r2SCAN+rVV10 gives amorphous Zr92La8 oxide (remark: a learned potential made the glass) a Cahill-Pohl minimum thermal conductivity at 300 K of 1.0 W m-1 K-1, a Cahill–Pohl κ_min(T → ∞) of 1.2 W m-1 K-1, a P-wave velocity V_P of 5.87 km/s and a transverse sound velocity of 3.02 km/s.